Compound	Symmetry	Functional	Energy above the ground-state hull [meV/atom]	Cohesive energy per atom [eV atom⁻¹]	Mass density [g/cc]
TiNb3O6	R-3	DFT-r2SCAN	0.0	6.89	5.37